Q: What does r2SCAN+rVV10 give for monoclinic PtH2Cl6 (C2/c, monoclinic)?
A: The electron effective mass along a direction 3° from [001] is 11 m₀ and the m_e* (3° from a*) is 47 m₀.

Task: estimate the r2SCAN+rVV10 result for tetragonal AgGaAt4 (I-4, tetragonal).
Answer: conduction-band effective mass parallel to the ab plane 0.25 m₀ and c-axis electron effective mass 0.29 m₀